crystal  space group  method  result
Cs4Au7Sn2  R-3m  r2SCAN meta-GGA  electrons per atom (filled shells, Cs 5p) 6.0; band centre from the Fermi level (filled shells, Cs 5p) -10.24 eV; electrons per atom (filled shells, Au 5d) 9.8; band centre from the Fermi level (filled shells, Au 5d) -4.50 eV; electrons per atom (filled shells, Sn 5s) 1.6; band centre from the Fermi level (filled shells, Sn 5s) -7.76 eV
Li2Tl2IrO6  C2/m  r2SCAN meta-GGA  electrons per atom (filled shells, Tl 6s) 1.0; band centre from the Fermi level (filled shells, Tl 6s) -5.37 eV; electrons per atom (filled shells, Tl 6p) 0.7; band centre from the Fermi level (filled shells, Tl 6p) -4.46 eV; electrons per atom (filled shells, Ir 5d) 6.5; band centre from the Fermi level (filled shells, Ir 5d) -4.05 eV
RbErZnS3  Cmcm  r²SCAN+rVV10  electrons per atom (filled shells, Rb 4p) 6.0; band centre from the valence band top (filled shells, Rb 4p) -10.01 eV; electrons per atom (filled shells, Er 5d) 1.9; electrons per atom (filled shells, Zn 3d) 10; band centre from the valence band top (filled shells, Zn 3d) -6.16 eV; electrons per atom (filled shells, S 3p) 5.0
TiVRuAl  F-43m  r2SCAN meta-GGA  electrons per atom (filled shells, Ti 3d) 2.8; band centre from the Fermi level (filled shells, Ti 3d) -1.64 eV; electrons per atom (filled shells, V 3d) 3.9; band centre from the Fermi level (filled shells, V 3d) -1.29 eV; electrons per atom (filled shells, Ru 4d) 7.5; band centre from the Fermi level (filled shells, Ru 4d) -2.14 eV
Ba2Mn2As2O  C2/m, no. 12  r2SCAN meta-GGA  electrons per atom (filled shells, Ba 5p) 6.0; band centre from the valence band top (filled shells, Ba 5p) -13.46 eV; electrons per atom (filled shells, Mn 3d) 5.5; band centre from the valence band top (filled shells, Mn 3d) -2.80 eV; electrons per atom (filled shells, As 4s) 1.8; band centre from the valence band top (filled shells, As 4s) -10.24 eV
La2YFe9  R-3m, no. 166  r2SCAN meta-GGA  electrons per atom (filled shells, La 5d) 2.8; band centre from the Fermi level (filled shells, La 5d) -2.16 eV; electrons per atom (filled shells, La 4f) 0.2; band centre from the Fermi level (filled shells, La 4f) -1.49 eV; electrons per atom (filled shells, Y 4d) 2.2; band centre from the Fermi level (filled shells, Y 4d) -2.43 eV
Cu2(SeH)Se  C2/m, no. 12  r²SCAN+rVV10  electrons per atom (filled shells, Cu 3d) 9.7; band centre from the Fermi level (filled shells, Cu 3d) -2.50 eV; electrons per atom (filled shells, H 1s) 0.6; band centre from the Fermi level (filled shells, H 1s) -5.71 eV; electrons per atom (filled shells, Se 4p) 4.7; band centre from the Fermi level (filled shells, Se 4p) -3.84 eV
C14H16N4O3  P-1, no. 2  r²SCAN+rVV10  electrons per atom (filled shells, C 2p) 2.6; band centre from the valence band top (filled shells, C 2p) -5.24 eV; electrons per atom (filled shells, H 1s) 0.7; band centre from the valence band top (filled shells, H 1s) -5.33 eV; electrons per atom (filled shells, O 2p) 4.7; band centre from the valence band top (filled shells, O 2p) -3.70 eV
Y3ReC3  Cmcm  r2SCAN meta-GGA  electrons per atom (filled shells, Y 4d) 1.9; electrons per atom (filled shells, Re 5d) 5.6; electrons per atom (filled shells, C 2p) 3.3; band centre from the Fermi level (filled shells, C 2p) -3.04 eV
VCr2Si  P4_2/mmc, no. 131  r2SCAN meta-GGA  electrons per atom (filled shells, V 3d) 4.1; band centre from the Fermi level (filled shells, V 3d) -2.11 eV; electrons per atom (filled shells, Cr 3d) 5.3; band centre from the Fermi level (filled shells, Cr 3d) -2.24 eV; electrons per atom (filled shells, Si 3p) 3.0; band centre from the Fermi level (filled shells, Si 3p) -4.18 eV
CoNi4Zn3  P4/mmm, no. 123  r2SCAN meta-GGA  electrons per atom (filled shells, Co 3d) 7.7; band centre from the Fermi level (filled shells, Co 3d) -3.13 eV; electrons per atom (filled shells, Ni 3d) 9.0; band centre from the Fermi level (filled shells, Ni 3d) -1.93 eV; electrons per atom (filled shells, Zn 3d) 10; band centre from the Fermi level (filled shells, Zn 3d) -7.50 eV
C10H6Br6HgN2  C2/m, no. 12  r²SCAN+rVV10  electrons per atom (filled shells, H 1s) 0.7; band centre from the valence band top (filled shells, H 1s) -6.43 eV; electrons per atom (filled shells, Br 4p) 5.2; band centre from the valence band top (filled shells, Br 4p) -2.16 eV
HfGeS4  Cmc2_1, no. 36  r²SCAN+rVV10  electrons per atom (filled shells, Hf 5d) 2.8; electrons per atom (filled shells, Ge 4s) 1.5; band centre from the valence band top (filled shells, Ge 4s) -8.23 eV; electrons per atom (filled shells, Ge 4p) 2.2; electrons per atom (filled shells, S 3p) 4.4; band centre from the valence band top (filled shells, S 3p) -3.60 eV
BaP4Te2  Pnma, no. 62  r²SCAN+rVV10  electrons per atom (filled shells, Ba 5p) 6.0; band centre from the valence band top (filled shells, Ba 5p) -13.11 eV; electrons per atom (filled shells, P 3p) 3.4; band centre from the valence band top (filled shells, P 3p) -4.38 eV; electrons per atom (filled shells, Te 5s) 1.9; band centre from the valence band top (filled shells, Te 5s) -10.35 eV
Sc2Rh5InSi2  P4/mbm, no. 127  r2SCAN meta-GGA  electrons per atom (filled shells, In 5p) 2.2; band centre from the Fermi level (filled shells, In 5p) -3.37 eV; electrons per atom (filled shells, Si 3p) 2.7; band centre from the Fermi level (filled shells, Si 3p) -4.78 eV
Ca4RuAg  C2/c  r2SCAN meta-GGA  electrons per atom (filled shells, Ru 4d) 8.3; band centre from the Fermi level (filled shells, Ru 4d) -1.10 eV; electrons per atom (filled shells, Ag 4d) 9.9; band centre from the Fermi level (filled shells, Ag 4d) -5.01 eV
CaLa2Ni4In2  C2/m, no. 12  r2SCAN meta-GGA  electrons per atom (filled shells, In 5s) 1.3; band centre from the Fermi level (filled shells, In 5s) -6.12 eV; electrons per atom (filled shells, In 5p) 2.5; band centre from the Fermi level (filled shells, In 5p) -2.41 eV
CaLaCu2Ga2  P-3m1, no. 164  r2SCAN meta-GGA  electrons per atom (filled shells, La 5d) 2.2; band centre from the Fermi level (filled shells, La 5d) -2.02 eV; electrons per atom (filled shells, La 4f) 0.1; band centre from the Fermi level (filled shells, La 4f) -1.45 eV; electrons per atom (filled shells, Cu 3d) 9.7; band centre from the Fermi level (filled shells, Cu 3d) -3.03 eV
fluorite-type CuAl2  Fm-3m  r2SCAN meta-GGA  electrons per atom (filled shells, Cu 3d) 9.7; band centre from the Fermi level (filled shells, Cu 3d) -4.28 eV; electrons per atom (filled shells, Al 3p) 2.3; band centre from the Fermi level (filled shells, Al 3p) -3.55 eV
Pd12Au6In  R-3, no. 148  r2SCAN meta-GGA  electrons per atom (filled shells, In 5p) 1.9; band centre from the Fermi level (filled shells, In 5p) -3.56 eV
Cs2La2CeO6  C2/m, no. 12  r2SCAN meta-GGA  electrons per atom (filled shells, Cs 5p) 5.9; band centre from the valence band top (filled shells, Cs 5p) -7.55 eV; electrons per atom (filled shells, La 5d) 1.2; band centre from the valence band top (filled shells, La 5d) -1.42 eV; electrons per atom (filled shells, La 4f) 0.2; band centre from the valence band top (filled shells, La 4f) -0.55 eV
Sc2Se2S  Immm  r2SCAN meta-GGA  electrons per atom (filled shells, Sc 3d) 1.6; electrons per atom (filled shells, Se 4p) 4.7; band centre from the valence band top (filled shells, Se 4p) -2.40 eV; electrons per atom (filled shells, S 3p) 4.9; band centre from the valence band top (filled shells, S 3p) -2.85 eV
Sc6GeAs2Te3  C2/m  r2SCAN meta-GGA  electrons per atom (filled shells, Sc 3d) 1.8; band centre from the Fermi level (filled shells, Sc 3d) -2.81 eV; electrons per atom (filled shells, Ge 4s) 1.5; band centre from the Fermi level (filled shells, Ge 4s) -8.68 eV; electrons per atom (filled shells, Ge 4p) 3.5; band centre from the Fermi level (filled shells, Ge 4p) -2.17 eV
TaAl4  I4/m, no. 87  r2SCAN meta-GGA  electrons per atom (filled shells, Ta 5d) 4.5; band centre from the Fermi level (filled shells, Ta 5d) -2.13 eV; electrons per atom (filled shells, Al 3p) 2.1; band centre from the Fermi level (filled shells, Al 3p) -4.02 eV
Gd3VO7  C222_1, no. 20  r2SCAN meta-GGA  electrons per atom (filled shells, O 2p) 4.8; band centre from the valence band top (filled shells, O 2p) -2.11 eV
Ba2RhIrN2  Pmmm, no. 47  r2SCAN meta-GGA  electrons per atom (filled shells, N 2p) 4.2; band centre from the Fermi level (filled shells, N 2p) -4.15 eV
YNiRuGa2  I-4m2, no. 119  r2SCAN meta-GGA  electrons per atom (filled shells, Ga 4s) 1.1; band centre from the Fermi level (filled shells, Ga 4s) -7.00 eV; electrons per atom (filled shells, Ga 4p) 2.4; band centre from the Fermi level (filled shells, Ga 4p) -2.84 eV
Cs2CePd3F12  R-3m, no. 166  r2SCAN meta-GGA  electrons per atom (filled shells, Pd 4d) 8.4; band centre from the valence band top (filled shells, Pd 4d) -1.55 eV; electrons per atom (filled shells, F 2p) 5.5; band centre from the valence band top (filled shells, F 2p) -3.82 eV
Sc6Ni2Ga  Immm, no. 71  r2SCAN meta-GGA  electrons per atom (filled shells, Sc 3d) 1.8; band centre from the Fermi level (filled shells, Sc 3d) -1.44 eV; electrons per atom (filled shells, Ni 3d) 8.9; band centre from the Fermi level (filled shells, Ni 3d) -2.34 eV; electrons per atom (filled shells, Ga 4s) 1.3; band centre from the Fermi level (filled shells, Ga 4s) -6.42 eV
CsAcHgTe3  Cmcm, no. 63  r²SCAN+rVV10  electrons per atom (filled shells, Cs 5p) 6.0; band centre from the valence band top (filled shells, Cs 5p) -8.19 eV; electrons per atom (filled shells, Hg 5d) 9.9; band centre from the valence band top (filled shells, Hg 5d) -6.65 eV; electrons per atom (filled shells, Ac 6d) 1.9; electrons per atom (filled shells, Ac 5f) 0.5
AgCr2S4  C2/m, no. 12  r2SCAN meta-GGA  electrons per atom (filled shells, Ag 4d) 9.7; band centre from the Fermi level (filled shells, Ag 4d) -3.64 eV; electrons per atom (filled shells, Cr 3d) 4.7; band centre from the Fermi level (filled shells, Cr 3d) -2.22 eV; electrons per atom (filled shells, S 3p) 4.6; band centre from the Fermi level (filled shells, S 3p) -3.07 eV
Hf6NiRh5  Immm, no. 71  r2SCAN meta-GGA  electrons per atom (filled shells, Hf 5d) 2.9; band centre from the Fermi level (filled shells, Hf 5d) -3.18 eV; electrons per atom (filled shells, Ni 3d) 8.8; band centre from the Fermi level (filled shells, Ni 3d) -2.26 eV; electrons per atom (filled shells, Rh 4d) 8.3; band centre from the Fermi level (filled shells, Rh 4d) -3.46 eV